Computed values

monoclinic Na3Tb2DyTe6 in C2/m, monoclinic was studied in r2SCAN+rVV10, where its volume of the unit cell equals 746.2 Å³, its number of atoms in the cell equals 24 and its volume per atom equals 31.09 Å³.
monoclinic CsTlF2 in C2/m, monoclinic was studied in HSE, where its unit cell volume (Z = 4) equals 421.7 Å³.
orthorhombic TiNb2Pt in Ama2, orthorhombic was studied in HSE, where its volume of the unit cell equals 265.8 Å³ and its number of atoms in the cell equals 16.
Within r²SCAN, orthorhombic CaVO3 is found to have a unit cell volume (20 atoms) of 213.0 Å³ and a volume per atom of 10.65 Å³.
trigonal ZnAl2GeO6 in P-3m1, trigonal was studied in rVV10, where its conventional cell volume equals 109.3 Å³, its number of atoms in the cell equals 10 and its volume per atom equals 10.93 Å³.
Within r²SCAN, cubic Pb6SiO8 in F-43m, cubic is found to have a volume of the conventional unit cell of 1207 Å³ and a number of formula units Z of 4.
Li3AlP2 in I-42d was studied in r²SCAN, where its volume of the unit cell (Z = 4) equals 386.4 Å³ and its volume per atom equals 16.10 Å³.
Within vdW-DF2, rhombohedral Au5Bi in R32, rhombohedral is found to have a volume of the conventional unit cell (hexagonal axes) of 403.0 Å³ and a number of atoms in the cell of 18.
Within GGA-PBEsol, TiTaSi2 in P-6m2 is found to have a conventional cell volume (Z = 1) of 60.49 Å³ and a volume per atom of 15.12 Å³.
Within PET-MAD-S 1.6 (machine-learned potential), rhombohedral Sn5C4Ge in R3m, rhombohedral is found to have a unit cell volume (hexagonal axes) of 541.1 Å³, a number of atoms in the cell of 30 and a volume per atom of 18.04 Å³.
Within r2SCAN+D3, tetragonal sodium hydroxide (NaOH) in P4mm, tetragonal is found to have a unit cell volume of 30.78 Å³, a number of formula units Z of 1 and a volume per atom of 10.26 Å³.
rhombohedral carbonyl sulfide (COS) in R3m, rhombohedral was studied in DFT-LDA, where its conventional cell volume (hexagonal axes) equals 160.9 Å³ and its number of atoms in the cell equals 9.